r²SCAN (Freysoldt) run on fourfold vacancy beside two Sc in HfO2 at Δμ(O) = −3 eV finished: energy depth of the first captured electron = 1.45 eV, first-electron relaxation energy = 1.06 eV